DFT results

[r2SCAN] Mn6OF11 (Amm2) (remark: other calculations of this phase find no net moment): net moment = 19.01 μB/formula unit
[PBE] Lu2InH (I-4m2): magnetic moment = 0.00 μB per formula unit
[r2SCAN] KAlSi3O8 (P3): magnetic moment = 0.00 μB/formula unit
[r²SCAN+rVV10] NaAg3Te4 (Pnma): total magnetic moment per formula unit = 0.00 μ_B
[r2SCAN] In4S3 (P2/m): magnetic moment = 0.00 μB/formula unit
[HSE06] Na2Rh (Fm-3m) (remark: another spin order may be lower): net moment = 1.16 μB/formula unit
[r2SCAN] Mg2CdZn2Te5 (C2): magnetic moment per formula unit = 0.00 μB
[HSE06+D3] BaCaCuGaO3Se (P4/nmm): total spin moment = 0.00 μB/formula unit